| compound | space group | functional | maximal altermagnetic spin-splitting energy [eV] | mean altermagnetic band splitting [eV] | energy of the lowest non-altermagnetic order relative to the lowest altermagnetic order [meV per magnetic atom] |
|---|---|---|---|---|---|
| Ba2Sr2MnFeTa2O12 | P-4m2, No. 115 | r2SCAN | 0.65 | 0.222 | 4.0 |